Simulation summary

We ran r2SCAN on orthorhombic Na₂CuAlAs₂ [Ibam] and found that its Vzz(Na) is 0.44 ×10²¹ V/m², its η of the EFG at Na is 0.71, its Na quadrupolar coupling constant CQ (absolute value) is 1.11 MHz, its highest Na NQR frequency is 0.602 MHz, its Vzz(Cu) is -0.49 ×10²¹ V/m² and its η of the EFG at Cu is 0.30. We ran r2SCAN on tetragonal Ni₁₅In₄Si [P4/mmm] and found that its Vzz(Si) is -0.22 ×10²¹ V/m² and its η of the EFG at Si is 0.00. When monoclinic Sc₂CuGa₂ [C2/m] is calculated with r2SCAN, the Vzz(Cu) is 3.21 ×10²¹ V/m², the η of the EFG at Cu is 0.09, the Cu quadrupolar coupling constant CQ (absolute value) is 17.1 MHz and the highest Cu NQR frequency is 8.55 MHz. We ran r2SCAN on tetragonal La₂TiPt₃Si₄ [P4̄m2] and found that its Vzz(La) is 3.69 ×10²¹ V/m², its η of the EFG at La is 0.36, its La quadrupolar coupling constant CQ (absolute value) is 18.4 MHz, its highest La NQR frequency is 3.88 MHz, its Vzz(Ti) is -0.24 ×10²¹ V/m² and its η of the EFG at Ti is 0.00. We ran r2SCAN+rVV10 on orthorhombic Ba₂Sn₂Bi [Cmmm] and found that its Vzz(Bi) is 110 ×10²¹ V/m², its η of the EFG at Bi is 0.16, its Bi quadrupolar coupling constant CQ (absolute value) is 1127 MHz and its highest Bi NQR frequency is 187 MHz. We ran r2SCAN on tetragonal Sr₂Pt₇AlP₃ [I4̄m2] and found that its Vzz(Sr) is -1.73 ×10²¹ V/m², its η of the EFG at Sr is 0.97, its Sr quadrupolar coupling constant CQ (absolute value) is 12.8 MHz, its highest Sr NQR frequency is 1.96 MHz, its Vzz(Al) is -0.25 ×10²¹ V/m² and its η of the EFG at Al is 0.00. We ran r2SCAN on Au3InSn2 [I4/mmm] and found that its Vzz(In) is -1.33 ×10²¹ V/m², its η of the EFG at In is 0.00, its In quadrupolar coupling constant CQ (absolute value) is 24.9 MHz, its highest In NQR frequency is 4.15 MHz, its Vzz(Sn) is -1.51 ×10²¹ V/m² and its η of the EFG at Sn is 0.00. When orthorhombic Hf₃Ni₂Ge₃ [Cmcm] is calculated with r2SCAN, the Vzz(Ni) is 1.38 ×10²¹ V/m², the η of the EFG at Ni is 0.35, the Ni quadrupolar coupling constant CQ (absolute value) is 5.42 MHz and the highest Ni NQR frequency is 2.77 MHz. When NiCu2 [Pnma] is calculated with r2SCAN, the Vzz(Ni) is 0.30 ×10²¹ V/m², the η of the EFG at Ni is 0.64, the Ni quadrupolar coupling constant CQ (absolute value) is 1.16 MHz and the highest Ni NQR frequency is 0.616 MHz. We ran r2SCAN on tetragonal CaFeSi [P4/nmm] and found that its Vzz(Si) is 0.90 ×10²¹ V/m² and its η of the EFG at Si is 0.59. We ran r2SCAN on orthorhombic MgTi₃N₄ [Cmmm] and found that its Vzz(Mg) is -0.04 ×10²¹ V/m², its η of the EFG at Mg is 0.85, its Mg quadrupolar coupling constant CQ (absolute value) is 0.211 MHz and its highest Mg NQR frequency is 0.057 MHz. When orthorhombic Ca₅Sb₂P [Pnma] is calculated with r2SCAN+rVV10, the Vzz(Sb) is 3.62 ×10²¹ V/m², the η of the EFG at Sb is 0.91, the Sb quadrupolar coupling constant CQ (absolute value) is 47.5 MHz, the highest Sb NQR frequency is 12.8 MHz, the Vzz(P) is 2.32 ×10²¹ V/m² and the η of the EFG at P is 0.23.